{"compound": "monoclinic hafnium titanium oxide Hf₂TiO", "space_group": "Cc, monoclinic", "method": "r2SCAN meta-GGA", "volume of the conventional unit cell (16 atoms) [Å³]": 256.1}